Calculated properties

Ru3Al2Ge (Cmmm) by r²SCAN → electric field gradient Vzz at Al 0.35 ×10²¹ V/m², EFG asymmetry parameter η at the Al site 0.98, Al quadrupolar coupling constant CQ (absolute value) 1.25 MHz, highest-frequency Al NQR line 0.330 MHz, electric field gradient Vzz at Ge -2.44 ×10²¹ V/m², EFG asymmetry parameter η at the Ge site 0.71
Ba4Si3Br2 (P21/c) by r2SCAN+rVV10 → average electron effective mass 2.60 m_e
EuBi(PO4)2 (I-4m2) by r²SCAN → saturation magnetization 0.45 T
PtCu2Au (P4/mmm) by r²SCAN → n(Pt 5d) per atom summed over filled states 9.3, EF-referenced center of mass of the occupied Pt 5d partial DOS -2.78 eV, n(Cu 3d) per atom summed over filled states 9.8, EF-referenced center of mass of the occupied Cu 3d partial DOS -2.27 eV, n(Au 5d) per atom summed over filled states 9.7, EF-referenced center of mass of the occupied Au 5d partial DOS -4.72 eV